DFT results

Task: estimate the hybrid DFT (HSE06) result for MoRuGe [P-6m2, No. 187].
Answer: Debye characteristic temperature from elastic data 430.4 K

Task: estimate the DFT (PBEsol) result for BaInSb [P3m1].
Answer: Debye characteristic temperature from elastic data 163.7 K

Q: What does DFT (r2SCAN) give for Co2GaGe [Fm-3m, No. 225]?
A: The Debye characteristic temperature from elastic data is 362.5 K.

Q: What does vdW-DF-cx give for LaIrH6 [R-3m, No. 166]?
A: The Debye characteristic temperature from elastic data is 404.3 K.

Task: estimate the DFT (PBEsol) result for Sc3ZrRu4 [C2/m, No. 12].
Answer: Debye characteristic temperature from elastic data 387.9 K

Task: estimate the PET-OMat-S (machine-learned potential) result for B2Al2NAs3 [C2].
Answer: Debye characteristic temperature from elastic data 564.9 K

Q: What does MACE-MPA-0 (machine-learned potential) give for GaAl3P3Sb [Amm2]?
A: The Debye characteristic temperature from elastic data is 394.0 K.

Q: What does DFT (PBEsol) give for CsMg4P3 [P4/mmm, No. 123]?
A: The Debye characteristic temperature from elastic data is 319.1 K.

Task: estimate the SevenNet-0 (machine-learned potential) result for W2IrPt [Pmm2] (1 + 1 superlattice).
Answer: Debye characteristic temperature from elastic data 254.2 K

Task: estimate the PET-MAD-S 1.6 (machine-learned potential) result for Fr2AgBiBr3Cl3 [Fmm2].
Answer: Debye characteristic temperature from elastic data 142.0 K

Q: What does DFT (PBEsol) give for Y5TiZn6 [Immm, No. 71]?
A: The Debye characteristic temperature from elastic data is 289.8 K.

Q: What does DFT (PBEsol) give for Li6BiSb [Pmmn, No. 59] (m/n superlattice, m = 2, n = 2)?
A: The Debye characteristic temperature from elastic data is 303.5 K.

Task: estimate the BLYP+D4+SOC result for FrLi3S2 [P-3m1, No. 164].
Answer: Debye characteristic temperature from elastic data 130.8 K

Q: What does DFT (PBEsol) give for FrYO2 [P6_3/mmc, No. 194]?
A: The Debye characteristic temperature from elastic data is 293.9 K.

Task: estimate the DFT (PBEsol) result for LaGaOSe2 [Pbcm, No. 57].
Answer: Debye characteristic temperature from elastic data 300.7 K

Q: What does DFT (r2SCAN) give for Cu8GaGe2 [Immm]?
A: The Debye characteristic temperature from elastic data is 314.4 K.

Q: What does HSEsol give for CsBaSb [P6_3/mmc, No. 194]?
A: The Debye characteristic temperature from elastic data is 171.2 K.

Q: What does DFT (PBEsol) give for La4As2TeS [Imma, No. 74]?
A: The Debye characteristic temperature from elastic data is 269.4 K.

Task: estimate the hybrid DFT (HSE06) result for Sc3Sb2Se [Immm, No. 71].
Answer: Debye characteristic temperature from elastic data 340.7 K

Task: estimate the DFT (PBEsol) result for CsLiCdS2 [P3m1, No. 156].
Answer: Debye characteristic temperature from elastic data 244.4 K

Q: What does DFT (PBEsol) give for In2GaAsP2 [Cm, No. 8]?
A: The Debye characteristic temperature from elastic data is 240.5 K.

Task: estimate the optB86b-vdW result for IrCu [P4/nmm].
Answer: Debye characteristic temperature from elastic data 362.7 K

Q: What does PET-OMAD-S (machine-learned potential) give for InGa4N4Sb [Cm]?
A: The Debye characteristic temperature from elastic data is 417.7 K.

Q: What does DFT (r2SCAN) give for ScB4N5 [I-4]?
A: The Debye characteristic temperature from elastic data is 1105 K.

Task: estimate the Stillinger-Weber (force field) result for ordered HgS0.75Te0.25 [Pmn2_1, No. 31].
Answer: Debye characteristic temperature from elastic data 182.2 K

Q: What does DFT (PBEsol) give for MgLi2SnTe4 [I-4]?
A: The Debye characteristic temperature from elastic data is 150.6 K.

Task: estimate the hybrid DFT (HSE06) result for Ba5Mg [C2/m, No. 12].
Answer: Debye characteristic temperature from elastic data 118.3 K

Task: estimate the DFT (PBEsol) result for Nb2Rh2GaBi [I-42d, No. 122].
Answer: Debye characteristic temperature from elastic data 314.9 K

Q: What does hybrid DFT (HSE06) give for In4HfO8 [C2/m, No. 12]?
A: The Debye characteristic temperature from elastic data is 367.8 K.

Q: What does DFT (PBEsol) give for Pd4CuIn [P3m1, No. 156]?
A: The Debye characteristic temperature from elastic data is 250.2 K.

Q: What does PET-MAD-S 1.6 (machine-learned potential) give for V3Mo3Sn2 [R32, No. 155] (m/n superlattice, m = 1, n = 1)?
A: The Debye characteristic temperature from elastic data is 418.1 K.

Task: estimate the DFT (PBEsol) result for SrPt3C [P4mm, No. 99].
Answer: Debye characteristic temperature from elastic data 264.9 K